DFT results

Be2Ni5Ta (Cmmm) was studied in r²SCAN, where its cell volume equals 173.1 Å³ and its number of atoms in the cell equals 16.
ordered PbS0.5Se0.25Te0.25 (P4mm) was studied in r²SCAN, where its cell volume equals 239.4 Å³ and its number of atoms in the cell equals 8.
Cd2Hg2SSeTe2 (Cmm2) was studied in r²SCAN, where its cell volume equals 499.8 Å³ and its number of formula units Z equals 2.
Within r²SCAN, titanium dodecaberyllide (I4/mmm) is found to have a cell volume (26 atoms) of 222.6 Å³ and a volume per atom of 8.560 Å³.
Within r2SCAN+D4, ClN3S4 (Fmm2) is found to have a cell volume of 658.2 Å³ and a number of formula units Z of 4.
hcp lutecium was studied in PET-OMAD-S (machine-learned potential), where its cell volume (2 atoms) equals 54.09 Å³.
Al3P2As (P3m1) was studied in MACE-MPA-0 (machine-learned potential), where its cell volume equals 129.0 Å³ and its number of atoms in the cell equals 6.
Pb3SnO (Pm-3m) was studied in PBE, where its cell volume (5 atoms) equals 131.9 Å³.